Calculated properties

Q: What does HSE06 give for CsBF4 (space group P4/nbm)?
A: The magnetic moment is 0.00 μB per formula unit.

Q: What does r2SCAN+D4 give for Sc<sub>2</sub>CHF (space group P3m1, #156)?
A: The net magnetisation per formula unit is 0.00 μ_B.

Task: estimate the vdW-DF2 result for C15 ZrCo<sub>2</sub>.
Answer: total spin moment 0.47 μB/formula unit

Q: What does HSE06 give for LaB3O6 (space group C2/c)?
A: The magnetic moment is 0.00 μB per formula unit.

Task: estimate the TM result for BaSrNiVO<sub>6</sub> (space group F-43m, #216) (remark: another spin order may be lower).
Answer: magnetic moment 1.0 μB per formula unit

Q: What does r2SCAN give for La<sub>2</sub>YC<sub>6</sub> (space group C2/m, #12)?
A: The net moment per formula unit is 0.00 μB.

Task: estimate the r2SCAN result for Zr2Fe2GeSiC (space group Cm).
Answer: magnetic moment 0.00 μB/formula unit

Q: What does r2SCAN+rVV10 give for Ta<sub>5</sub>C<sub>2</sub>PS<sub>2</sub> (space group P3m1, #156)?
A: The magnetic moment is 0.00 μB per formula unit.

Q: What does HSE06 give for Sr<sub>2</sub>EuAl (space group P4mm, #99) (remark: another spin order may be lower)?
A: The net moment per formula unit is 7.16 μB.

Q: What does r2SCAN+U give for NaMnO<sub>2</sub> (space group R-3, #148)?
A: The net moment per formula unit is 0.00 μB.

Task: estimate the r2SCAN+U result for Fe<sub>2</sub>F<sub>5</sub>·2H<sub>2</sub>O (space group C2/c, #15).
Answer: total spin moment 0.00 μB per formula unit

Task: estimate the PBE result for Sr3Si2As4 (space group C2/c).
Answer: total magnetic moment 0.00 μB per formula unit

Q: What does r2SCAN give for RhPt<sub>5</sub>Ni<sub>4</sub> (space group P4/mmm, #123)?
A: The magnetic moment per formula unit is 6.57 μB.

Q: What does r2SCAN give for AuGeNbO<sub>5</sub> (space group P-3, #147)?
A: The total magnetic moment is 0.00 μB/formula unit.

Q: What does HSE06 give for LiAgF2 (space group R-3m)?
A: The total magnetic moment per formula unit is 0.00 μB.

Q: What does LDA give for BiVSe<sub>4</sub> (space group P-6m2, #187) (remark: doubtful: the cell isn't fully relaxed)?
A: The magnetic moment is 0.00 μB per formula unit.

Task: estimate the r2SCAN result for Ge<sub>2</sub>MoS<sub>7</sub> (space group P2, #3).
Answer: net magnetisation per formula unit 0.00 μ_B

Q: What does r2SCAN give for AcIr2 (space group Fd-3m)?
A: The net magnetisation per formula unit is 0.00 μ_B.

Task: estimate the r2SCAN+U result for CoGaTeO<sub>6</sub> (space group C2/c, #15).
Answer: magnetic moment per formula unit 0.00 μB

Q: What does HISS give for PrRuSi (space group P4/nmm, #129) (remark: other calculations of this phase find no net moment)?
A: The net magnetic moment is 2.46 μB per formula unit.

Q: What does PBE give for Na2BeCl4 (space group Fd-3m)?
A: The net magnetic moment is 0.00 μB/formula unit.

Task: estimate the AM05 result for Pt2CoAl2 (space group I4/mmm) (remark: other calculations of this phase find no net moment).
Answer: total spin moment 1.71 μB/formula unit

Task: estimate the r2SCAN result for K<sub>2</sub>PdRhF<sub>6</sub> (space group P4/m, #83).
Answer: magnetic moment 0.00 μB per formula unit

Task: estimate the r2SCAN+rVV10 result for CsDy2Cl7 (space group Pnma) (remark: 4f moments left out).
Answer: magnetic moment per formula unit 0.00 μB

Task: estimate the r2SCAN+rVV10 result for Cs<sub>2</sub>AgTiF<sub>6</sub> (space group Fm-3m, #225) (remark: another spin order may be lower).
Answer: magnetic moment 1.0 μB per formula unit

Q: What does PBEsol give for CrSi<sub>2</sub> (space group I4/mmm, #139)?
A: The total magnetic moment is 0.00 μB per formula unit.

Q: What does r2SCAN give for NaNiPS4 (space group I4/mcm)?
A: The net magnetic moment is 0.00 μB per formula unit.

Task: estimate the r2SCAN result for Li<sub>2</sub>Mg<sub>3</sub>NpS<sub>6</sub> (space group C2/m, #12).
Answer: total spin moment 0.00 μB per formula unit

Task: estimate the r2SCAN result for Ti<sub>4</sub>Nb<sub>4</sub>Zn (space group I4/mmm, #139).
Answer: magnetic moment 0.00 μB per formula unit

Q: What does r2SCAN+rVV10 give for Sr<sub>3</sub>AlHO<sub>4</sub> (space group I4/mcm, #140)?
A: The net moment per formula unit is 0.00 μB.

Task: estimate the r2SCAN+rVV10 result for PbCrO4 (space group I41/amd).
Answer: total magnetic moment 0.00 μB per formula unit

Task: estimate the r2SCAN+U result for Mn2ScWO6 (space group P1).
Answer: net magnetic moment 0.00 μB per formula unit